Calculated properties

r2SCAN+U predicts that RbNpSbO6 in Imma, #74 has a magnetization M of 0.0 μB per atom.
r2SCAN gives MnCo4Ga3 in Pmmm, #47 (under biaxial strain of +0.8% in the (100) plane) (remark: doubtful) a magnetization M of 0.6 μB per atom.
r2SCAN gives Sc14ZrIn in Amm2 a magnetization M of 0.1 μB per atom.
r2SCAN gives La2Al2Sn in Cmcm, #63 a magnetization M of 0.0 μB per atom.
r2SCAN predicts that SrLaFeRuO6 in P21 has a magnetization M of 0.0 μB per atom.
r2SCAN predicts that YPt5Ga2 in I4/mmm, #139 has a magnetization M of 0.0 μB per atom.
r2SCAN predicts that Gd2Mo3O12 in P-42_1m, #113 (remark: the magnetic order is undecided) has a magnetization M of 0.0 μB per atom.
r2SCAN+U predicts that Fr2NaCeBr6 in Fm-3m, #225 has a magnetization M of 0.1 μB per atom.
HISS predicts that MnZnSi in P4/nmm (remark: not the ground state) has a magnetization M of 1.3 μB per atom.
r2SCAN+U predicts that Li4FePdO6 in C2, #5 has a magnetization M of 0.3 μB per atom.
r2SCAN gives AgCd3 in P-6m2 a magnetization M of 0.0 μB per atom.
r2SCAN predicts that orthorhombic CaSnO3 has a magnetization M of 0.0 μB per atom.